Simulation summary

FeSe (space group #119) by r2SCANh (remark: the magnetic order is undecided) → net magnetic moment μ 0.00 μB/atom